DFT results

[PET-MAD-S 1.6 (machine-learned potential)] As1 Cu1 O4 (space group I-4, tetragonal) (remark: without LO-TO splitting): top optical phonon = 788 cm-1
[r2SCAN] Cu3 Sn1 (space group P63/mmc, hexagonal), +1% (0001) biaxial strain: lowest optical phonon at the zone centre (negative if imaginary) = 81.69 cm⁻¹
[r2SCAN with HSE06 band edges] Ca2Mg(PO4)2·2H2O (space group P-1, triclinic), Mg-site vacancy (remark: further charges may be stable): unpaired electrons (charge +2) = 0.00, unpaired electrons (charge +1) = 1, unpaired electrons (charge -1) = 1, unpaired electrons (charge -2) = 0.00
[r2SCAN+rVV10] Ca2 Rh1 (space group I4/mmm, tetragonal): reflectance (450 nm) = 53 %, reflectance (550 nm) = 53 %, reflectance (633 nm) = 58 %, reflectance (650 nm) = 59 %
[r2SCAN+rVV10] Zr2Ta2W3O2 (space group I4/mmm): bulk modulus = 250 GPa
[r2SCAN] Ge2 Ir1 Pt1 (space group P21/m, monoclinic): shear modulus = 81 GPa, Young's modulus = 212 GPa
[r2SCAN] weberite-type Gd3NbO7 (space group Cmcm, orthorhombic): gap slope with pressure = -9.7 meV/GPa, computed gap slope with log volume = 1.38 eV, computed least direct gap slope with log volume = 2.23 eV, log moment slope with log volume = 0.02, hydrostatic bulk modulus = 142 GPa
[r2SCAN] M'-LuTaO4 (space group P2/c), at 300 K: lattice thermal conductivity = 4.8 W/(m K), isotopically pure lattice thermal conductivity = 4.8 W/(m K), lattice thermal conductivity in 100 nm grains = 3.7 W/(m K), lattice thermal diffusivity = 1.8 mm²/s, isochoric heat capacity = 2.65 MJ/(m³ K), heat capacity weighted anharmonic linewidth percent of frequency = 2.3
[r2SCAN with spin–orbit coupling] Cu2 S2 Te1 Zr1 (space group C2/m, monoclinic) (remark: The undoped crystal's own electrons and holes change the coefficient by 10 μV/K or more up to 10¹⁹ per cm³ at 600 K and up to 10¹⁹ at 900 K, and the second set's often at heavier doping and lower temperature too. Those values hang on the gap, and on giving electrons and holes the same relaxation time. r2SCAN usually makes a gap too narrow. HSE06 gives these bands a gap of 0.65 eV): undoped conductivity over relaxation time (best conducting, 300 K) = 0.039 ×10¹⁸ per Ω m s, undoped conductivity over relaxation time (best conducting, 600 K) = 1.2 ×10¹⁸ per Ω m s, undoped conductivity over relaxation time (best conducting, 900 K) = 4.6 ×10¹⁸ per Ω m s, undoped conductivity over relaxation time (second, 300 K) = 0.0082 ×10¹⁸ per Ω m s, undoped conductivity over relaxation time (second, 600 K) = 0.25 ×10¹⁸ per Ω m s, undoped conductivity over relaxation time (second, 900 K) = 0.95 ×10¹⁸ per Ω m s
[r2SCAN with HSE06 band edges] columbite-type SnO2, Co replacing Sn, in the growth environment that most promotes this defect (remark: further charges may be stable): formation energy with Fermi level at valence band top (charge +1) = 0.73 eV, formation energy with Fermi level at valence band top (charge 0) = 2.02 eV, formation energy with Fermi level at valence band top (charge -1) = 4.25 eV, formation energy with Fermi level at valence band top (charge -2) = 7.83 eV
[r2SCAN] Ag1 As2 Li1 Ra1 (space group I-4m2, tetragonal), (1 0 0) slab, 9.2 Å thick: surface energy = 0.76 J/m2
[r2SCAN] zircon-type ThGeO4: quadrupole coupling size (Ge) = 26.8 MHz, highest NQR line (Ge) = 4.46 MHz, field gradient Vzz (O) = 8.61 ×10²¹ V/m², field gradient's asymmetry (O) = 0.09, quadrupole coupling size (O) = 5.33 MHz, highest NQR line (O) = 1.60 MHz
[r2SCAN] ReO2 (space group Pbcn): rms displacement at 298 K (Re, a) = 0.040 Å, rms displacement at 298 K (Re, b) = 0.039 Å, rms displacement at 298 K (Re, c) = 0.039 Å, rms displacement at 298 K (O, a) = 0.063 Å, rms displacement at 298 K (O, b) = 0.061 Å, rms displacement at 298 K (O, c) = 0.057 Å
[r2SCAN with spin–orbit coupling] Ba2 Hf1 O4 (space group Pbam, orthorhombic), mobile electrons: highest power factor over relaxation time (with a coefficient of at least 100 microvolt per K, 900 K) = 19 ×10¹⁰ W/(m K² s)
[r2SCAN] La5NiGa2 (space group Pbam), (110) surface, ending in LaGa over La: work function = 2.80 eV
[PET-OMAD-S (machine-learned potential)] C4 K1 N4 Na3 (space group Fmm2, orthorhombic): highest zone-centre vibration of the computed cell = 2112 cm⁻¹
[PBEsol] Co2 Ga1 Sc3 (space group P4/mmm, tetragonal), ε_[001] = -1.2%, uniaxial: volume = 15.8 Å³/atom
[r2SCAN with spin–orbit coupling] Fe3 H22 Mg4 Yb4 (space group P-43m, cubic) (remark: The undoped crystal's own electrons and holes change the coefficient by 10 μV/K or more up to 10²¹ per cm³ at 300 K, up to 10²¹ at 600 K and up to 10²¹ at 900 K, and the second set's often at heavier doping and lower temperature too. Those values, of which some even have their sign reversed, hang on the gap, and on giving electrons and holes the same relaxation time. r2SCAN can close a real gap. HSE06 gives these bands a gap of 1.35 eV; The holes are so heavy that they may hop rather than move in bands, which the calculation assumes): undoped conductivity over relaxation time (300 K) = 16 ×10¹⁸ per Ω m s, undoped conductivity over relaxation time (600 K) = 38 ×10¹⁸ per Ω m s, undoped conductivity over relaxation time (900 K) = 60 ×10¹⁸ per Ω m s
[r2SCAN] Pt2NbAl (space group P4/mmm): states at Fermi level with spin-orbit coupling = 0.61 per eV per atom, cohesive energy with spin-orbit coupling = 5.92 eV/atom
[HSE06] Hf4GeC3 (space group P63/mmc): computed band gap = 0.00 eV
[r2SCAN+rVV10] Br6 K2 Ra1 (space group P-1, triclinic): energy above hull = 48 meV/atom, cohesive energy = 3.07 eV/atom, density = 4.18 g/cm³, formation energy with spin-orbit coupling = -1.687 eV/atom
[r2SCAN] Y2Be2GeO7 (space group P-421m), at 600 K: median free path (heat carriers) = 21 nm, median speed (heat carriers) = 4.0 km/s, median lifetime (heat carriers) = 4.5 ps
[r2SCAN+rVV10 shifted to the HSE06 gap] Al2 Br8 Cs1 Cu1 (space group P-3, trigonal): refractive index at long wavelengths = 1.82, electronic permittivity = 3.31, refractive index at 589 nm = 1.85, birefringence at long wavelengths = 0.009, birefringence at 589 nm = 0.010, Abbe number = 36
[PBEsol] BaCoCuP2 (space group I-4m2): lowest optical phonon at the zone centre (negative if imaginary) = 95.06 cm⁻¹